r2SCAN meta-GGA gives Nb6SbTe in Pm-3, No. 200 a unscreened plasma energy of free electrons of 3.52 eV, a lowest plasmon of 20.57 eV, a sunlight absorbed by an opaque piece of 39 %, a daylight through a 10 nm film of 12 % and a mean interband ε2 from 800 to 2500 nm of 43.
r2SCAN meta-GGA gives RhIr3Ge4 in Pm, No. 6 a unscreened plasma energy of free electrons of 4.83 eV, a least unscreened plasma energy over polarisations of 3.21 eV, a lowest plasmon of 20.97 eV, a sunlight absorbed by an opaque piece of 50 %, a daylight through a 10 nm film of 30 % and a width of hyperbolic range of 0.24 eV.
r2SCAN meta-GGA gives FeCo2Al3 in P4/mmm, No. 123 a unscreened plasma energy of free electrons of 3.27 eV, a least unscreened plasma energy over polarisations of 3.15 eV, a lowest plasmon of 19.66 eV, a sunlight absorbed by an opaque piece of 48 %, a daylight through a 10 nm film of 27 % and a width of hyperbolic range of 0.00 eV.
r2SCAN meta-GGA gives Ca3Ni2In3 in C2/m a unscreened plasma energy of free electrons of 4.30 eV, a least unscreened plasma energy over polarisations of 3.36 eV, a lowest plasmon of 11.52 eV, a plasmonic quality −ε1/ε2 at 633 nm of 0.46, a sunlight absorbed by an opaque piece of 37 % and a daylight through a 10 nm film of 35 %.
r2SCAN meta-GGA predicts that FeNiRh4Ga2 in P4/mmm, No. 123 has a unscreened plasma energy of free electrons of 4.32 eV, a least unscreened plasma energy over polarisations of 4.11 eV, a lowest plasmon of 17.03 eV, a sunlight absorbed by an opaque piece of 42 %, a daylight through a 10 nm film of 15 % and a width of hyperbolic range of 0.00 eV.
r2SCAN meta-GGA gives ordered Ta0.5Nb0.5Mn in P4/mmm, No. 123 a unscreened plasma energy of free electrons of 4.86 eV, a lowest plasmon of 22.04 eV, a sunlight absorbed by an opaque piece of 42 %, a daylight through a 10 nm film of 9 %, a width of hyperbolic range of 0.00 eV and a mean interband ε2 from 800 to 2500 nm of 13.
r2SCAN meta-GGA predicts that Hf3TaAl8 in R3m, No. 160 has a unscreened plasma energy of free electrons of 3.50 eV, a least unscreened plasma energy over polarisations of 3.44 eV, a lowest plasmon of 17.31 eV, a sunlight absorbed by an opaque piece of 42 %, a daylight through a 10 nm film of 15 % and a width of hyperbolic range of 0.00 eV.
r2SCAN meta-GGA gives HfZrSnC in P-3m1 a unscreened plasma energy of free electrons of 4.96 eV, a least unscreened plasma energy over polarisations of 3.53 eV, a lowest plasmon of 17.13 eV, a sunlight absorbed by an opaque piece of 46 %, a daylight through a 10 nm film of 27 % and a width of hyperbolic range of 0.00 eV.
r2SCAN meta-GGA predicts that Nb2CoRh in P4/mmm, No. 123 has a unscreened plasma energy of free electrons of 5.66 eV, a least unscreened plasma energy over polarisations of 4.27 eV, a lowest plasmon of 9.78 eV, a plasmonic quality −ε1/ε2 at 633 nm of 0.16, a sunlight absorbed by an opaque piece of 35 % and a daylight through a 10 nm film of 16 %.
r2SCAN meta-GGA gives SrAuGa3 in Cmcm, No. 63 a unscreened plasma energy of free electrons of 5.46 eV, a least unscreened plasma energy over polarisations of 5.05 eV, a lowest plasmon of 12.52 eV, a plasmonic quality −ε1/ε2 at 633 nm of 0.55, a sunlight absorbed by an opaque piece of 35 % and a daylight through a 10 nm film of 29 %.
r2SCAN meta-GGA gives SrAgGe in P-6m2 a unscreened plasma energy of free electrons of 4.46 eV, a least unscreened plasma energy over polarisations of 3.67 eV, a lowest plasmon of 2.18 eV, a width of clear window above plasmon of 0.00 eV and a sunlight absorbed by an opaque piece of 46 %.
r2SCAN meta-GGA gives LaAu2Al in R-3m, No. 166 a unscreened plasma energy of free electrons of 5.30 eV, a least unscreened plasma energy over polarisations of 3.47 eV, a lowest plasmon of 12.38 eV, a plasmonic quality −ε1/ε2 at 633 nm of 0.46, a sunlight absorbed by an opaque piece of 36 % and a daylight through a 10 nm film of 42 %.
r2SCAN meta-GGA gives Ac2Au3Al4Ge in P-4m2 a unscreened plasma energy of free electrons of 4.35 eV, a least unscreened plasma energy over polarisations of 3.08 eV, a lowest plasmon of 13.02 eV, a sunlight absorbed by an opaque piece of 40 %, a daylight through a 10 nm film of 26 % and a width of hyperbolic range of 0.00 eV.
r2SCAN meta-GGA predicts that ordered LaGe0.5Si1.5 in Pmm2, No. 25 has a unscreened plasma energy of free electrons of 5.25 eV, a least unscreened plasma energy over polarisations of 3.76 eV, a lowest plasmon of 13.81 eV, a plasmonic quality −ε1/ε2 at 633 nm of 0.59, a sunlight absorbed by an opaque piece of 36 % and a daylight through a 10 nm film of 30 %.
r2SCAN meta-GGA gives Cu2TiAl in P63/mmc, No. 194 a unscreened plasma energy of free electrons of 3.25 eV, a least unscreened plasma energy over polarisations of 3.04 eV, a lowest plasmon of 14.12 eV, a sunlight absorbed by an opaque piece of 48 %, a daylight through a 10 nm film of 22 % and a width of hyperbolic range of 0.00 eV.
r2SCAN meta-GGA predicts that Cu2Sb3 in R-3c has a unscreened plasma energy of free electrons of 5.91 eV, a lowest plasmon of 15.57 eV, a plasmonic quality −ε1/ε2 at 633 nm of 1.3, a sunlight absorbed by an opaque piece of 20 %, a daylight through a 10 nm film of 17 % and a width of hyperbolic range of 0.00 eV.
r2SCAN meta-GGA predicts that HfAuZn11 in C2/m, No. 12 has a unscreened plasma energy of free electrons of 5.23 eV, a least unscreened plasma energy over polarisations of 4.41 eV, a lowest plasmon of 12.80 eV, a plasmonic quality −ε1/ε2 at 633 nm of 0.07, a sunlight absorbed by an opaque piece of 35 % and a daylight through a 10 nm film of 17 %.
r²SCAN+rVV10 predicts that LaSiBi in Cmcm, No. 63 has a unscreened plasma energy of free electrons of 3.40 eV, a least unscreened plasma energy over polarisations of 2.83 eV, a lowest plasmon of 13.65 eV, a sunlight absorbed by an opaque piece of 47 %, a daylight through a 10 nm film of 28 % and a width of hyperbolic range of 0.00 eV.
r2SCAN meta-GGA gives Ir3Te4Se2 in C2/m, No. 12 a unscreened plasma energy of free electrons of 2.16 eV, a least unscreened plasma energy over polarisations of 1.66 eV, a lowest plasmon of 20.26 eV, a sunlight absorbed by an opaque piece of 52 %, a daylight through a 10 nm film of 21 % and a width of hyperbolic range of 0.01 eV.
r2SCAN meta-GGA gives Ti2Rh2Zn3 in C2/m, No. 12 a unscreened plasma energy of free electrons of 2.92 eV, a least unscreened plasma energy over polarisations of 2.77 eV, a lowest plasmon of 13.31 eV, a sunlight absorbed by an opaque piece of 46 %, a daylight through a 10 nm film of 21 % and a width of hyperbolic range of 0.00 eV.
r2SCAN meta-GGA gives Sr2ZnSi in Amm2 a unscreened plasma energy of free electrons of 1.95 eV, a least unscreened plasma energy over polarisations of 1.88 eV, a lowest plasmon of 10.97 eV, a sunlight absorbed by an opaque piece of 56 %, a daylight through a 10 nm film of 42 % and a width of hyperbolic range of 0.00 eV.
r2SCAN meta-GGA predicts that LaCu2ZnAl in I-4m2, No. 119 has a unscreened plasma energy of free electrons of 5.05 eV, a least unscreened plasma energy over polarisations of 4.19 eV, a lowest plasmon of 12.78 eV, a plasmonic quality −ε1/ε2 at 633 nm of 0.36, a sunlight absorbed by an opaque piece of 32 % and a daylight through a 10 nm film of 30 %.
r2SCAN meta-GGA predicts that Y2PdPtGa4 in Amm2 has a unscreened plasma energy of free electrons of 4.28 eV, a least unscreened plasma energy over polarisations of 3.84 eV, a lowest plasmon of 14.08 eV, a plasmonic quality −ε1/ε2 at 633 nm of 0.10, a sunlight absorbed by an opaque piece of 44 % and a daylight through a 10 nm film of 27 %.
r2SCAN meta-GGA gives CaCuIn5 in P4/mmm, No. 123 a unscreened plasma energy of free electrons of 6.62 eV, a least unscreened plasma energy over polarisations of 6.05 eV, a lowest plasmon of 11.56 eV, a plasmonic quality −ε1/ε2 at 633 nm of 1.1, a sunlight absorbed by an opaque piece of 23 % and a daylight through a 10 nm film of 19 %.